DFT results

Crystal  Symmetry  Theory  Result
CuPdBr<sub>4</sub>  #12  r2SCAN+rVV10  cell volume V 317.4 Å³; number of formula units Z 2
Cs3Al2S4Br  C2/m  PBE  cell volume V 754.0 Å³; number of formula units Z 2
Hf<sub>2</sub>Ti<sub>3</sub>N<sub>5</sub>  #71  PBEsol  cell volume V 204.0 Å³; number of formula units Z 2
ZrTaC<sub>2</sub>  #164  MS1  cell volume V (Z = 3) 143.6 Å³
Ba<sub>3</sub>GeS<sub>5</sub>  #62  B3LYP  cell volume V 1066 Å³; number of atoms in the cell 36; volume per atom 29.62 Å³
C<sub>24</sub>H<sub>18</sub>N<sub>6</sub>  #2  rVV10  cell volume V (Z = 1) 467.5 Å³
MgIn  P4/mmm  MACE-MPA-0 (machine-learned potential)  cell volume V 47.07 Å³; number of formula units Z 1
ZrGeO4  Cmmm  r²SCAN  cell volume V 133.8 Å³; number of formula units Z 2